Computed values

Q: What does r²SCAN give for BaSnIr₂O₆ (C2/m)?
A: The unit cell volume (Z = 2) is 315.8 Å³.

Task: estimate the r²SCAN result for CoMnS4 (P21/c).
Answer: volume of the conventional unit cell 200.3 Å³ and number of formula units Z 2